DFT results

r2SCAN meta-GGA gives trigonal FeCuSb2 [P-3m1] a DOS at the Fermi level of 0.51 per eV per atom.
r2SCAN meta-GGA gives monoclinic Sc6PdAs2S3 [C2/m] a DOS at the Fermi level of 0.46 per eV per atom.
r2SCAN meta-GGA predicts that cubic Yb4Os6O19 [I23] has a DOS at the Fermi level of 0.83 per eV per atom.
r2SCAN meta-GGA gives LaMg9Al3 [C2/m] a DOS at the Fermi level of 0.36 per eV per atom.